We ran r2SCAN+U on CuV2O6 (space group P-1) (element: O, face: (1 0 1)) and found that its surface oxygen vacancy formation energy is 1.20 eV.